formula; symmetry; functional; remark; result
KCuO2; Cmcm; r²SCAN with spin–orbit coupling; The undoped crystal's own electrons and holes change the coefficient by 10 μV/K or more up to 10¹⁸ per cm³ at 900 K, and the second set's often at heavier doping and lower temperature too. Those values hang on the gap, and on giving electrons and holes the same relaxation time. r2SCAN usually makes a gap too narrow. HSE06 gives these bands a gap of 2.97 eV; "intrinsic Seebeck coefficient along the a axis at 600 K -629 uV/K; intrinsic Seebeck coefficient along the a axis at 900 K -250 uV/K; thermopower S (undoped, b direction, 600 K) -653 uV/K; thermopower S (undoped, b direction, 900 K) -459 uV/K; undoped thermopower at 600 K with ∇T along c -350 uV/K; undoped thermopower at 900 K with ∇T along c -246 uV/K"
K2LiZnF6; Fm-3m; DFT-r2SCAN; -; calculated total gap width in the non-metallic spin channel 8.02 eV